Calculated properties

We ran vdW-DF-C09 on AuNiSb₂ [P3̄m1, no. 164] and found that its electronic density of states near the Fermi level (within about 0.2 eV) is 0.429 states/eV per atom and its mean magnitude of the group velocity on the Fermi surface is 6.832 10⁵ m/s.
We ran BEEF-vdW on FeGe2 [I4/mcm] (+3% uniaxial strain along [100]) (remark: doubtful: the average over energy may be far from the value at the Fermi level itself, and can even change the other way) and found that its electronic density of states near the Fermi level (within about 0.2 eV) is 0.480 states/eV per atom.
We ran DFT-HSE06 on IrNi₄ [I4/m, no. 87] and found that its electronic density of states near the Fermi level (within about 0.2 eV) is 0.374 states/eV per atom, its spin polarization around the Fermi energy is -35.97 % and its maximum atom-resolved spin moment is 1.010 μB.
When AlCu₅NiRu [Pmm2, no. 25] (at 8 GPa) is calculated with DFT-PBEsol, the electronic density of states near the Fermi level (within about 0.2 eV) is 0.729 states/eV per atom.
We ran DFT-r2SCAN on Pd3Cu2 [R-3m] (at 8 GPa) and found that its electronic density of states near the Fermi level (within about 0.2 eV) is 0.802 states/eV per atom.
We ran DFT-PBEsol on a (1 0 0) slab of Ge₂HfNb₂Ti [I4mm, no. 107] (3.8 Å film) and found that its electronic density of states near the Fermi level (within about 0.2 eV) is 1.412 states/eV per atom.
We ran DFT-HSE06 on AlAs₃In₄Sb₂ [R3m, no. 160] (+1.5% biaxial strain in the (0001) plane) and found that its electronic density of states near the Fermi level (within about 0.2 eV) is 0.022 states/eV per atom, its strain energy per atom is 4.510 meV atom⁻¹ and its ⟨σ∥⟩ (tension positive) is 1.580 GPa.
When MoTi [Pm3̄m, no. 221] is calculated with DFT-r2SCAN, the electronic density of states near the Fermi level (within about 0.2 eV) is 1.728 states/eV per atom and the mean magnitude of the group velocity on the Fermi surface is 4.232 10⁵ m/s.
When CuO [P4₂/mmc, no. 131] (+4.5% biaxial strain in the (100) plane) is calculated with DFT-HSE06, the electronic density of states near the Fermi level (within about 0.2 eV) is 0.406 states/eV per atom, the mean magnitude of the group velocity on the Fermi surface is 3.333 10⁵ m/s, the strain energy per atom is 30.99 meV atom⁻¹ and the ⟨σ∥⟩ (tension positive) is 8.501 GPa.
When CdPbSe₂ [P4/mmm, no. 123] is calculated with DFT-HSE06, the electronic density of states near the Fermi level (within about 0.2 eV) is 0.090 states/eV per atom.
We ran DFT-HSE06 on C₃GeSi₄ [P4̄3m, no. 215] (+1% biaxial strain in the (001) plane, other dimensions held) and found that its electronic density of states near the Fermi level (within about 0.2 eV) is 0.054 states/eV per atom.
When CdCoMg₂Zn₂ [C2/m, no. 12] is calculated with r2SCAN+rVV10, the electronic density of states near the Fermi level (within about 0.2 eV) is 0.325 states/eV per atom, the spin polarization around the Fermi energy is -36.59 % and the maximum atom-resolved spin moment is 1.554 μB.
When Al₂Ga₃Y [P3̄m1, no. 164] is calculated with DFT-PBEsol, the electronic density of states near the Fermi level (within about 0.2 eV) is 0.206 states/eV per atom, the direction-averaged Drude plasma frequency is 4.574 eV, the intraband plasma frequency ωp (E ∥ ab) is 5.011 eV, the c-axis Drude plasma frequency is 3.539 eV, the ρ × λ (directional average) is 23.29 10⁻¹⁶ Ω m² and the in-plane ρλ product is 20.52 10⁻¹⁶ Ω m².
We ran DFT-HSE06 on Au₂Ni₂Sn₃ [Amm2, no. 38] and found that its electronic density of states near the Fermi level (within about 0.2 eV) is 0.421 states/eV per atom.
When SnTi₂ [P6₃/mmc, no. 194] (-1.2% biaxial strain in the (10-10) plane) is calculated with N12, the electronic density of states near the Fermi level (within about 0.2 eV) is 0.621 states/eV per atom, the strain energy per atom is 4.719 meV atom⁻¹ and the ⟨σ∥⟩ (tension positive) is -3.239 GPa.
When AgCu2AsSe4 [I-42m] (on the lattice of AgCu2SbSe4) is calculated with r2SCAN+D4, the electronic density of states near the Fermi level (within about 0.2 eV) is 0.136 states/eV per atom.
When GeHf₂NbSi₂ [Cmmm, no. 65] (on the lattice of Hf2VSi2Ge) is calculated with DFT-r2SCAN (remark: doubtful), the electronic density of states near the Fermi level (within about 0.2 eV) is 0.421 states/eV per atom.
We ran WC on AuPbBi [P3m1] (+2% biaxial strain in the (0001) plane) and found that its electronic density of states near the Fermi level (within about 0.2 eV) is 0.400 states/eV per atom and its mean magnitude of the group velocity on the Fermi surface is 7.780 10⁵ m/s.
We ran DFT-PBEsol on Ge₂Ni₂PdW [P4mm, no. 99] and found that its electronic density of states near the Fermi level (within about 0.2 eV) is 0.772 states/eV per atom, its Voigt–Reuss–Hill shear modulus is 59.80 GPa, its Young's modulus (Voigt–Reuss–Hill average) is 163.7 GPa, its elastic stiffness constant C11 is 251.1 GPa, its elastic stiffness constant C12 is 180.4 GPa and its elastic stiffness constant C13 is 175.1 GPa.
We ran optPBE-vdW on ZrNb2MoN4 [P3m1] and found that its electronic density of states near the Fermi level (within about 0.2 eV) is 0.416 states/eV per atom.
When MoRu5Si4 [P4/mmm] is calculated with MS-B86bl, the electronic density of states near the Fermi level (within about 0.2 eV) is 0.289 states/eV per atom.
We ran DFT-r2SCAN on YRuSi [P4/nmm] (on the lattice of YNiSi) and found that its electronic density of states near the Fermi level (within about 0.2 eV) is 0.659 states/eV per atom, its direction-averaged Drude plasma frequency is 3.699 eV, its intraband plasma frequency ωp (E ∥ ab) is 3.692 eV, its c-axis Drude plasma frequency is 3.713 eV, its ρ × λ (directional average) is 14.47 10⁻¹⁶ Ω m² and its in-plane ρλ product is 14.19 10⁻¹⁶ Ω m².
When a (010) thin film of As₃Fe₂Ti₄ (about 11 Å thick ({10-10} on the underlying hexagonal axes), with Hf for the outermost Ti) is calculated with optPBE-vdW, the electronic density of states near the Fermi level (within about 0.2 eV) is 0.885 states/eV per atom, the spin polarization around the Fermi energy is -19.92 % and the maximum atom-resolved spin moment is 2.026 μB.
When Cu₂MgTe₄V [I4̄2m, no. 121] is calculated with r2SCAN+rVV10, the electronic density of states near the Fermi level (within about 0.2 eV) is 0.493 states/eV per atom, the spin polarization around the Fermi energy is 75.59 % and the maximum atom-resolved spin moment is 1.743 μB.
When RhInCu2 [Pmm2] (on the lattice of RhAgCu2) is calculated with DFT-r2SCAN, the electronic density of states near the Fermi level (within about 0.2 eV) is 0.440 states/eV per atom, the Voigt–Reuss–Hill shear modulus is 62.52 GPa, the Young's modulus (Voigt–Reuss–Hill average) is 169.8 GPa, the isotropic Poisson ratio (VRH) is 0.358, the longitudinal acoustic velocity (polycrystalline average) is 5.177 km s⁻¹ and the polycrystalline shear wave velocity is 2.435 km s⁻¹.
When Ca2Pd2In [Immm] (on the lattice of Ca2Pd2Ag) is calculated with DFT-HSE06, the electronic density of states near the Fermi level (within about 0.2 eV) is 0.429 states/eV per atom.
We ran DFT-PBEsol on TiPtZnIn [F-43m] (on the lattice of TiNiZnIn) (remark: doubtful: the average over energy may be far from the value at the Fermi level itself, and can even change the other way) and found that its electronic density of states near the Fermi level (within about 0.2 eV) is 0.558 states/eV per atom.
When AlLa₆Te₂ [P6̄2m, no. 189] is calculated with DFT-r2SCAN, the electronic density of states near the Fermi level (within about 0.2 eV) is 1.224 states/eV per atom.
We ran DFT-HSE06 on Sc₂SeTe [P6̄m2, no. 187] (+3% uniaxial strain along [0001]) and found that its electronic density of states near the Fermi level (within about 0.2 eV) is 0.547 states/eV per atom and its mean magnitude of the group velocity on the Fermi surface is 3.555 10⁵ m/s.
We ran r2SCAN+rVV10 on a (101̄0) slab of CoFe₂ [P3̄m1, no. 164] (10.3 Å film) and found that its electronic density of states near the Fermi level (within about 0.2 eV) is 0.436 states/eV per atom, its spin polarization around the Fermi energy is -40.19 % and its maximum atom-resolved spin moment is 3.127 μB.
We ran DFT-HSE06 on MgPd5Al4 [P4/mmm] and found that its electronic density of states near the Fermi level (within about 0.2 eV) is 0.269 states/eV per atom.
We ran HSEsol on AlGaIr₂ [Fm3̄m, no. 225] and found that its electronic density of states near the Fermi level (within about 0.2 eV) is 0.172 states/eV per atom and its mean magnitude of the group velocity on the Fermi surface is 5.965 10⁵ m/s.